Calculations on KHoW2O8 (C2/c) with r2SCAN yield an E_form of -2.8 eV per atom.
With r2SCAN, we obtain for orthorhombic MnFeP (#62) an elastic shear modulus of 109 GPa, an elastic modulus of 274 GPa, a Poisson's ratio ν of 0.26, a crystal density of 6.78 g/cc, a bulk modulus under hydrostatic loading of 184 GPa and a universal anisotropic index of 0.21.
Calculations on Sr2ZnO2Cl2 (#139) with r²SCAN shifted to the HSE06 gap yield a direct absorption edge (α = 1 μm⁻¹) of 5.34 eV, a calculated onset energy in excess of the band gap Eg of 1.98 eV, a direct absorption edge (α = 10 μm⁻¹) of 6.11 eV, an α at 589 nm (direct transitions only) of 0.00 per μm and an ideal solar conversion efficiency of a 0.5 micron thick PV cell without phonon-assisted absorption of 0.0 %.
With a photovoltaic cell's simulation (drift-diffusion, with HSE06's gap and AMSET on r²SCAN's bands), we obtain for Ga4SbAs3 (#215) a PCE under solar illumination of 4.64 %, a fill factor under solar illumination of 53 %, a short-circuit current per unit incident power under solar illumination of 431 mA/W and an open-circuit photovoltage under sunlight of 0.20 V.
With r²SCAN with HSE06 band edges, we obtain for a potassium-site vacancy in KC3O4N3 (#12) (in equilibrium with the phases into which the crystal would decompose) (remark: further charges may be stable) an energy of defect formation with the Fermi level at the gap centre of 1.78 eV.
Calculations on La3YSe6 (#58) with HSE06 yield a calculated minimum vertical gap between the valence and conduction bands of 1.08 eV and a calculated Eg (with SOC) of 1.02 eV.
With HSE06 with spin–orbit coupling, we obtain for p-type conduction in TlSe-type InGaSe2 (#140) a thermopower at 600 K for a doping level of 1e+18 cm⁻³ of 29 μV K⁻¹, a thermopower at 600 K for a doping level of 1e+19 cm⁻³ of 115 μV K⁻¹, a thermopower at 600 K for a doping level of 1e+20 cm⁻³ of 160 μV K⁻¹ and a thermopower at 600 K for a doping level of 1e+21 cm⁻³ of 38 μV K⁻¹.
Calculations on D022-Mn3Ga (I4/mmm) (+2% uniaxial strain along [001]) with r2SCAN yield an a-axis length of 3.796 Å, a unit-cell parameter c of 7.458 Å, a crystal density of 7.246 g/cc, a mean NN distance of 2.661 Å, a shortest Ga–neighbor distance in the first coordination shell of 2.661 Å and a longest center-to-vertex distance in the Ga coordination polyhedron of 2.684 Å. In experiments on unstrained Mn3Ga (Al3Ti type, I4/mmm), a = 3.909, c = 7.098 Å (powder, 300 K, XRD Rietveld refinement). In experiments on unstrained Mn3Ga (tetragonal, I4/mmm), the density is 7184 kg/m³ (300 K, from X-ray cell).
With HSE06 with spin–orbit coupling, we obtain for p-type conduction in HfMo2O8 (hafnium molybdate) (#164) a thermopower at 900 K for a doping level of 1e+18 cm⁻³ of 889 μV K⁻¹, a thermopower at 900 K for a doping level of 1e+19 cm⁻³ of 690 μV K⁻¹, a thermopower at 900 K for a doping level of 1e+20 cm⁻³ of 492 μV K⁻¹ and a thermopower at 900 K for a doping level of 1e+21 cm⁻³ of 295 μV K⁻¹.
Calculations on RuIrNi2Al4 (#25) with r2SCAN yield a longest center-to-vertex distance in the Ir coordination polyhedron of 3.001 Å.
With r2SCAN, we obtain for Cu12Ga3Ge (#123) (remark: metallic, and in good metals electrons carry most of the heat) a Pugh's ratio B/G of 3.01, a longitudinal acoustic velocity of 4.89 km/s, a S-wave velocity VS of 2.35 km/s, a mean acoustic wave velocity of 2.64 km/s, a θD of 341 K and an amorphous limit of the lattice thermal conductivity of 1.0 W/mK.
With HSE06, we obtain for holes in SmIrSi3 (I4mm) a thermopower at 600 K for a doping level of 1e+18 cm⁻³ of 6 μV K⁻¹, a thermopower at 600 K for a doping level of 1e+19 cm⁻³ of 6 μV K⁻¹, a thermopower at 600 K for a doping level of 1e+20 cm⁻³ of 6 μV K⁻¹ and a thermopower at 600 K for a doping level of 1e+21 cm⁻³ of 6 μV K⁻¹.
Calculations on Rh3Zn2As (P-3m1) with WC yield a N(E) within ~0.2 eV of EF of 0.384 states/eV per atom.
With r2SCAN, we obtain for CrB-type YGe (Cmcm) an incompressibility of 84 GPa.
Calculations on nitrogen on the oxygen site in Te2O3F2 (#2) (site 2i at 0.39 0.15 0.07) with r²SCAN+rVV10 with HSE06 band edges (remark: further charges may be stable) yield an E(+1/0) - E_VBM of 1.19 eV, an E_CBM - E(+1/0) of 3.47 eV, an E(0/-1) - E_VBM of 1.48 eV and an E_CBM - E(0/-1) of 3.18 eV.
With r²SCAN on a learned potential's paths, we obtain for Zn migration by the interstitial mechanism in V4Zn5 (I4/mmm) (path: the easiest) a diffusion barrier of 0.03 eV.